Simulation summary

| Compound | Space group | Case | Method | Remark | Result |
|---|---|---|---|---|---|
| LiInW2O8 | C2/c | at 600 K | DFT-r2SCAN | - | κL 2.1 W m-1 K-1; phonon thermal conductivity of the isotopically pure crystal 2.1 W m-1 K-1; κL at 100 nm grain size 1.9 W m-1 K-1; phonon thermal diffusivity 0.66 mm²/s; volumetric specific heat at constant volume 3.27 MJ/(m³ K); Cv-weighted anharmonic phonon linewidth as % of frequency 6.0 |
| InTe2Se | P21/m | at 300 K | r2SCAN+rVV10 | metallic, and in good metals electrons carry most of the heat; the lattice part leaves out scattering by electrons, so may be too high | κph ∥ a 2.2 W m-1 K-1; lattice thermal conductivity along [010] 2.1 W m-1 K-1; κL along c 0.46 W m-1 K-1 |
| AsP5 | Cm | at 300 K | r2SCAN+rVV10 | - | κL 21 W m-1 K-1; phonon thermal conductivity of the isotopically pure crystal 21 W m-1 K-1; κL at 100 nm grain size 11 W m-1 K-1; phonon thermal diffusivity 12 mm²/s; volumetric specific heat at constant volume 1.71 MJ/(m³ K); Cv-weighted anharmonic phonon linewidth as % of frequency 0.44 |
| Cu2(PO4)(OH) | No. 14 | at 300 K | DFT-r2SCAN | - | κL 1.2 W m-1 K-1; phonon thermal conductivity of the isotopically pure crystal 1.2 W m-1 K-1; κL at 100 nm grain size 1.1 W m-1 K-1; phonon thermal diffusivity 0.49 mm²/s; volumetric specific heat at constant volume 2.44 MJ/(m³ K) |
| GaGeTe | No. 166 | at 600 K | r2SCAN+rVV10 | - | κL 6.4 W m-1 K-1; phonon thermal conductivity of the isotopically pure crystal 6.5 W m-1 K-1; κL at 100 nm grain size 3.8 W m-1 K-1; phonon thermal diffusivity 4.3 mm²/s; volumetric specific heat at constant volume 1.48 MJ/(m³ K); Cv-weighted anharmonic phonon linewidth as % of frequency 1.3 |
| PtGeSeS2 | No. 12 | at 600 K | r2SCAN+rVV10 | - | κL 7.3 W m-1 K-1; phonon thermal conductivity of the isotopically pure crystal 7.4 W m-1 K-1; κL at 100 nm grain size 5.0 W m-1 K-1; phonon thermal diffusivity 4.1 mm²/s; volumetric specific heat at constant volume 1.78 MJ/(m³ K); Cv-weighted anharmonic phonon linewidth as % of frequency 1.6 |
| MgTiIrAl | No. 216 | at 300 K | DFT-r2SCAN | - | κL 11 W m-1 K-1; phonon thermal conductivity of the isotopically pure crystal 11 W m-1 K-1; κL at 100 nm grain size 6.8 W m-1 K-1; phonon thermal diffusivity 4.5 mm²/s; volumetric specific heat at constant volume 2.44 MJ/(m³ K); Cv-weighted anharmonic phonon linewidth as % of frequency 1.0 |
| calcium ferrite-type SrSc2O4 | - | at 300 K | DFT-r2SCAN | - | κL 7.2 W m-1 K-1; phonon thermal conductivity of the isotopically pure crystal 7.2 W m-1 K-1; κL at 100 nm grain size 5.1 W m-1 K-1; phonon thermal diffusivity 2.7 mm²/s; volumetric specific heat at constant volume 2.65 MJ/(m³ K); Cv-weighted anharmonic phonon linewidth as % of frequency 1.8 |
| La2GaAlO6 | C2/m | at 300 K | DFT-r2SCAN | - | κph ∥ a 4.6 W m-1 K-1; lattice thermal conductivity along [010] 5.5 W m-1 K-1; κL along c 5.8 W m-1 K-1 |
| PON | No. 24 | at 300 K | DFT-r2SCAN | - | κL 56 W m-1 K-1; phonon thermal conductivity of the isotopically pure crystal 56 W m-1 K-1; κL at 100 nm grain size 31 W m-1 K-1; phonon thermal diffusivity 31 mm²/s; volumetric specific heat at constant volume 1.83 MJ/(m³ K); Cv-weighted anharmonic phonon linewidth as % of frequency 0.64 |
| SrNi(SO4)2 | R-3 | at 600 K | r2SCAN+U | - | κL 1.4 W m-1 K-1; phonon thermal conductivity of the isotopically pure crystal 1.4 W m-1 K-1; κL at 100 nm grain size 1.3 W m-1 K-1; phonon thermal diffusivity 0.47 mm²/s; volumetric specific heat at constant volume 3.07 MJ/(m³ K); Cv-weighted anharmonic phonon linewidth as % of frequency 5.4 |
| Ca3BN3 | No. 176 | at 600 K | DFT-r2SCAN | - | κph ∥ a 3.8 W m-1 K-1; lattice thermal conductivity along [010] 3.8 W m-1 K-1; κL along c 4.9 W m-1 K-1 |
| Ag2MnAlTe4 | No. 82 | at 300 K | r2SCAN+rVV10 | metallic, and in good metals electrons carry most of the heat; the lattice part leaves out scattering by electrons, so may be too high | κL 1.7 W m-1 K-1; phonon thermal conductivity of the isotopically pure crystal 1.7 W m-1 K-1; κL at 100 nm grain size 1.0 W m-1 K-1; phonon thermal diffusivity 1.3 mm²/s; volumetric specific heat at constant volume 1.31 MJ/(m³ K); Cv-weighted anharmonic phonon linewidth as % of frequency 2.8 |
| NZP-type CsHf2(PO4)3 | - | at 300 K | DFT-r2SCAN | - | κL 2.1 W m-1 K-1; phonon thermal conductivity of the isotopically pure crystal 2.1 W m-1 K-1; κL at 100 nm grain size 1.6 W m-1 K-1; phonon thermal diffusivity 1.1 mm²/s; volumetric specific heat at constant volume 1.89 MJ/(m³ K); Cv-weighted anharmonic phonon linewidth as % of frequency 2.3 |
| BaY2ZnO5 | No. 62 | at 300 K | DFT-r2SCAN | - | κph ∥ a 3.0 W m-1 K-1; lattice thermal conductivity along [010] 3.9 W m-1 K-1; κL along c 3.2 W m-1 K-1 |
| CuCrSnS4 | No. 74 | at 600 K | DFT-r2SCAN | - | κL 4.0 W m-1 K-1; phonon thermal conductivity of the isotopically pure crystal 4.0 W m-1 K-1; κL at 100 nm grain size 2.2 W m-1 K-1; phonon thermal diffusivity 1.9 mm²/s; volumetric specific heat at constant volume 2.13 MJ/(m³ K); Cv-weighted anharmonic phonon linewidth as % of frequency 3.2 |